Simulation summary

compound	symmetry	system	functional	result
UIr2	Fd-3m	Zr substituting for U, 1 in 8	DFT (r2SCAN)	density of states within about 0.4 eV of the Fermi level 1.156 states/eV per atom; spin polarisation near the Fermi level 29.34 %; largest spin moment on one atom 1.973 μB
AlIn3P3Sb	Pm	-1.2% uniaxial strain along [100]	DFT (r2SCAN)	lowest optical phonon at the zone centre (negative if imaginary) 48.79 cm⁻¹
monoclinic Mg1 Pd4 Ta1	C2/m	-	DFT (r2SCAN)	electrons per atom (filled shells, Ta 5d) 3.8; band centre from the Fermi level (filled shells, Ta 5d) -2.81 eV; electrons per atom (filled shells, Pd 4d) 9.4; band centre from the Fermi level (filled shells, Pd 4d) -3.10 eV
tetragonal Ba2 O2 Sb3 Sr4	I4/mmm	-	r2SCAN+rVV10	resistivity times mean free path along worst axis 336 ×10⁻¹⁶ Ω m²
VS	P63/mmc	-	DFT (r2SCAN)	net moment 0.00 μB per atom
Ag5(SeO4)F2	Amm2	-	DFT (r2SCAN)	absorption of a small sphere in water (400 to 700 nm) 6.0 μm²/μm³; absorption of a small sphere in water (700 to 1350 nm) 25 μm²/μm³
tetragonal chromium oxide trifluoride	P41	-	r2SCAN+U	energy above hull 165 meV/atom; density 3.53 g/cm³
monoclinic C8H8Br2F2	P21/c	-	r2SCAN+rVV10	energy above hull 263 meV/atom; cohesive energy 4.44 eV/atom; density 2.33 g/cm³
Rb2PoSe4	C2/m	at 300 K	r2SCAN+rVV10	frequency below which heat is carried in 100 nm grains (50%) 35 cm-1; frequency below which heat is carried in 100 nm grains (90%) 98 cm-1
hexagonal Ba1 Si1 Zn1	P-6m2	-	optB88-vdW	lowest optical phonon at the zone centre (negative if imaginary) 97.32 cm⁻¹
monoclinic Cu5 Zn7	C2/m	-	DFT (r2SCAN)	absorption of a small sphere in water (400 to 700 nm) 17 μm²/μm³; absorption of a small sphere in water (700 to 1350 nm) 1.3 μm²/μm³
trigonal Ba1 Ga1 H1 Sn1	P3m1	at 300 K	DFT (r2SCAN)	median free path (heat carriers) 34 nm; median speed (heat carriers) 1.9 km/s; median lifetime (heat carriers) 17 ps